compound, symmetry, functional, S-wave velocity of the polycrystalline material [km s⁻¹], Debye temperature from elastic constants [K]
CoNiPt2, Pmm2, EAM (force field), 1.920, 276.1
La2In3GaAl4, Amm2, MACE-MPA-0 (machine-learned potential), 2.007, 233.0